When CrSnSe3 (chromium tin selenide) (space group R-3) is calculated with r2SCAN with spin–orbit coupling, the local orbital moment on Se for spin quantisation along the c axis is 0.001 μ_B and the m_L(Se) with spins along the a direction is 0.003 μ_B.